First-principles data

At the r2SCAN+rVV10 with HSE06 band edges level, a vanadium atom occupying a Ge lattice site in ordered GeSe0.75S0.25 (P-1) (2i site at (0.24, 0.62, 0.62)) shows a N_unpaired (q = 0) of 3.
At the optB88-vdW level, AuH2I4Rb (I222) shows a lowest zone-center optical phonon frequency (negative if imaginary) of -39.42 cm⁻¹.
According to r²SCAN, CaHfTiIr2 (I-4m2) has a mean Ca Bader volume of 14.0 Å^3, a mean Hf Bader volume of 15.2 Å^3, a mean Ti Bader volume of 11.4 Å^3 and a mean Ir Bader volume of 31.4 Å^3.
According to HSE06, a neutral Se monovacancy (next to 3 Bi and 2 Sb) in a sheet of Bi2S3Sb2Se3 (30-atom cell, μ_i = μ_i(pure element)) has a defect formation energy of 1.3 eV.
According to LDA, In3Ga (I4/mmm) has a density of states within about 0.2 eV of the Fermi energy of 0.419 states/eV per atom.
According to r2SCAN+rVV10 with HSE06 band edges, a Hg self-interstitial in GeHg2O4 (Fddd) (remark: further charges may be stable) has a full width at half maximum of the emission band at 300 K for hole capture at charge 0 of 0.42 eV.
According to HSE06 with spin–orbit coupling, hole carriers in AsLaP4 (P21/m) has a Seebeck coefficient at 300 K and a carrier concentration of 1e+18 cm⁻³ of 556 μV/K, a Seebeck coefficient at 300 K and a carrier concentration of 1e+19 cm⁻³ of 362 μV/K, a Seebeck coefficient at 300 K and a carrier concentration of 1e+20 cm⁻³ of 196 μV/K and a Seebeck coefficient at 300 K and a carrier concentration of 1e+21 cm⁻³ of 63 μV/K.
According to r2SCAN+U, CuGd3O6 (Cmc21) (remark: the magnetic order is undecided) has a net spin moment of 1.9 μB/atom.
According to r2SCAN with spin–orbit coupling, hole carriers in AlO6Y3 (Cmc21) has a Seebeck coefficient at 900 K and a carrier concentration of 1e+18 cm⁻³ of 758 μV/K, a Seebeck coefficient at 900 K and a carrier concentration of 1e+19 cm⁻³ of 560 μV/K, a Seebeck coefficient at 900 K and a carrier concentration of 1e+20 cm⁻³ of 362 μV/K and a Seebeck coefficient at 900 K and a carrier concentration of 1e+21 cm⁻³ of 167 μV/K.
According to optPBE-vdW, a neutral Al-on-Ga antisite (site 1 of 3) in Sr2ZnGa4Al3 (P-4m2) (30-atom cell) has a density of states within about 0.4 eV of the Fermi energy of 0.264 states/eV per atom.
According to r²SCAN, AgCuS2 (Pmmm) has a V/N of 20 Å3/atom.
At the r²SCAN level, InLa14Zn (P4/mmm) shows a normalized volume derivative of the magnetic moment, (V/M)(dM/dV) of 3.59 and a bulk modulus B of 26.7 GPa.